Computed values

formula; space group; functional; highest phonon frequency [cm-1]; mean phonon frequency [cm-1]; Debye temperature of the mean phonon frequency [K]; widest phonon gap [cm-1]; zero point energy [meV/atom]; isochoric specific heat at 298 K [J/(g K)]
B1 F3 Fe3 O3; No. 176; r²SCAN+U; 1327; 384; 736; 259; 71.3; 0.665